diopside-type CaMgGe2O6 by r2SCAN meta-GGA → electron Frohlich coupling 1.92, electron polaron binding 131 meV, electron polaron mass 0.59 m_e, hole Frohlich coupling 5.08, hole polaron binding 370 meV, mean longitudinal polar phonon 67 meV